formula  space group  method  remark  result
BaSn$_{2}$O$_{3}$ (barium tin oxide)  Pca2$_{1}$, #29  r2SCAN+rVV10  -  field gradient Vzz (Ba) -12.7 ×10²¹ V/m²; field gradient's asymmetry (Ba) 0.76; quadrupole coupling size (Ba) 72.5 MHz; highest NQR line (Ba) 39.6 MHz
YAsS4  P-1  HLE17  doubtful  hole mass (harmonic mean over directions) 2.172 m_e
CsNiIrBr$_{6}$ (cesium nickel iridium bromide)  P312, #149  DFT-HSE06  -  computed band gap 3.20 eV
intermetallic LaAu$_{6}$Al  P4/mmm, #123  DFT-r2SCAN  -  plasma frequency 5.23 eV; rms Fermi velocity 7.83 ×10⁵ m/s; resistivity times mean free path 15.3 ×10⁻¹⁶ Ω m²; lowest plasma frequency 3.27 eV; highest plasma frequency 5.98 eV; resistivity times mean free path along best axis 12.3 ×10⁻¹⁶ Ω m²